First-principles data

r²SCAN with HSE06 band edges run on β-zinc oxalate, point defect V_O, site 4e at 0.36 0.71 0.64, in the growth that favours it most (remark: further charges may be stable) finished: defect formation energy E^f for a mid-gap Fermi level = 2.52 eV
DFT (r2SCAN) run on Y2AuZn5 (Cmcm) finished: reflectivity at 450 nm = 52 %, reflectivity at 550 nm = 61 %, reflectivity at 633 nm = 71 %, reflectivity at 650 nm = 71 %
r²SCAN+U+rVV10 run on Cs3KMn2Cl8 (P-3m1) finished: V/N = 33.6 Å^3/atom
DFT (r2SCAN) run on Ta4GaSi (P4/mcc), (221) surface finished: workfunction = 4.20 eV
PET-MAD-S 1.6 (machine-learned potential) run on Hf5Zn (P-62m) finished: lowest zone-center optical phonon frequency (negative if imaginary) = 73.83 cm⁻¹
r²SCAN+D3(BJ) run on Bi2Te3-type diindium tritelluride, +4.5% uniaxial strain along [11-20] finished: lowest zone-center optical phonon frequency (negative if imaginary) = -49.63 cm⁻¹
DFT (r2SCAN) run on ZrBi (Cmcm) finished: E_f = -0.48 eV atom⁻¹
r²SCAN+U run on La9Ni5O19 (Fmm2) finished: ΔE_hull = 66 meV atom⁻¹, density ρ = 6.51 g/cm³